Computed values

Crystal	Space group	Theory	Result
BaV10O17	C2/c	r2SCAN+U	volume of the conventional unit cell 1213 Å³; number of formula units Z 4; volume per atom 10.83 Å³
Y₆PtGe₂Se₃	C2/m, monoclinic	r2SCAN+rVV10	cell volume V 589.7 Å³; number of formula units Z 2
Ga₂S₂Te	R3m, rhombohedral	rev-vdW-DF2	volume of the unit cell (hexagonal axes, 15 atoms) 322.4 Å³
HfSi₄C₅	Imm2, orthorhombic	GFN1-xTB (tight binding)	unit-cell volume (20 atoms) 243.2 Å³
Ga₄P₃N	Cm, monoclinic	r2SCAN	cell volume V 287.5 Å³; number of formula units Z 2
LiMgInBr6	P-31c	r2SCAN+rVV10	unit cell volume 479.9 Å³; number of atoms in the cell 18; volume per atom 26.66 Å³
InAl3O6	Cm	MACE-MPA-0 (machine-learned potential)	unit cell volume (20 atoms) 214.6 Å³
Nb2W2VC5	P3m1	PET-OMat-S (machine-learned potential)	cell volume V (10 atoms) 107.7 Å³
Ga2PAs	P3m1	PBEsol	volume of the unit cell 256.0 Å³; number of formula units Z 3
Tl₃Ge	P6₃/mmc, hexagonal	LDA	conventional cell volume (Z = 2) 199.9 Å³
Zr4CO3	Pm-3m	TM	volume of the conventional unit cell (Z = 1) 97.57 Å³; volume per atom 12.20 Å³
Ag4Cu3	I4/mmm	EAM (force field)	conventional cell volume (14 atoms) 212.3 Å³